DFT results

With DFT (r2SCAN), we obtain for Ni3Nb2 (space group C2/m) a unit cell volume (10 atoms) of 134.3 Å³.
Calculations on In2CaO4 (space group Cmcm) with r2SCAN+D3(BJ)-ATM yield a unit cell volume (Z = 4) of 351.5 Å³ and a volume per atom of 12.55 Å³.
With DFT (PBE), we obtain for TiIrSi2 (space group P21/m) a unit cell volume (Z = 2) of 115.7 Å³ and a volume per atom of 14.47 Å³.
Calculations on ZrHfSi4 (space group F222) with DFT (PBE) yield a unit cell volume of 394.1 Å³ and a number of formula units Z of 4.
With DFT (r2SCAN), we obtain for Ba2Au15As2 (space group R-3m) a unit cell volume (hexagonal axes, Z = 3) of 1186 Å³.
Calculations on ZnGeN2 (space group R3m) with DFT (r2SCAN) yield a unit cell volume (hexagonal axes) of 138.9 Å³, a number of atoms in the cell of 12 and a volume per atom of 11.58 Å³.
With OFR2, we obtain for FeSi-type AlPd a unit cell volume (Z = 4) of 114.0 Å³.
With r2SCAN+rVV10, we obtain for Zr2SnO6 (space group Pc) a unit cell volume (72 atoms) of 844.6 Å³.
Calculations on WS2 (space group P31m) with r2SCAN+rVV10 yield a unit cell volume of 168.8 Å³ and a number of atoms in the cell of 9.
Calculations on Be3MgSe4 (space group P6_3mc) with DFT (r2SCAN) yield a unit cell volume (Z = 2) of 309.8 Å³ and a volume per atom of 19.36 Å³.
With GFN1-xTB (tight binding), we obtain for Cu7Zn (space group Fm-3m) a unit cell volume of 459.6 Å³, a number of atoms in the cell of 32 and a volume per atom of 14.36 Å³.
With revPBE, we obtain for MgTl2C2 (space group P-3m1) a unit cell volume (5 atoms) of 89.94 Å³ and a volume per atom of 17.99 Å³.
Calculations on Fe3TiN (space group Pm-3m) with MACE-MPA-0 (machine-learned potential) yield a unit cell volume of 53.74 Å³ and a number of atoms in the cell of 5.
With DFT (r2SCAN), we obtain for Zr6MoTi2N3 (space group C2/m) a unit cell volume of 404.8 Å³, a number of formula units Z of 2 and a volume per atom of 16.87 Å³.
With DFT (r2SCAN), we obtain for Cu2MoO4F2 (space group Pbcn) a unit cell volume of 391.7 Å³ and a number of formula units Z of 4.
With MACE-MPA-0 (machine-learned potential), we obtain for CdNb2O6 (space group Pbcn) a unit cell volume of 470.9 Å³, a number of atoms in the cell of 36 and a volume per atom of 13.08 Å³.